With r2SCAN+rVV10, we obtain for P63/mmc osmium(0001) deposited on P4/mmm MnGa(001), coincidence cell 3 a work of separation of 4.90 J/m² and a shortest distance across of 2.52 Å.
With r²SCAN, we obtain for Ca2Pd2AgIn5 [P4/mbm, no. 127] an interband ε2 (0.5 eV) of 102, an interband ε2 (0.75 eV) of 65, an interband ε2 (1 eV) of 37, an interband ε2 (1.25 eV) of 27, an interband ε2 (1.5 eV) of 20 and an interband ε2 (2 eV) of 14.